When hexagonal La$_2$AuAl$_3$ (P6$_3$/mmc, #194) is calculated with r2SCAN, the orbital-resolved DOS at E$_F$ for La 5d (eV⁻¹ per La atom) is 0.65, the orbital-resolved DOS at E$_F$ for La 4f (eV⁻¹ per La atom) is 0.074, the orbital-resolved DOS at E$_F$ for Au 5d (eV⁻¹ per Au atom) is 0.095 and the orbital-resolved DOS at E$_F$ for Al 3p (eV⁻¹ per Al atom) is 0.23.

We ran r2SCAN on NdRhIn5 (P4/mmm) and found that its orbital-resolved DOS at E$_F$ for Nd 5d (eV⁻¹ per Nd atom) is 0.38, its orbital-resolved DOS at E$_F$ for Rh 4d (eV⁻¹ per Rh atom) is 0.29, its orbital-resolved DOS at E$_F$ for In 5s (eV⁻¹ per In atom) is 0.040 and its orbital-resolved DOS at E$_F$ for In 5p (eV⁻¹ per In atom) is 0.18.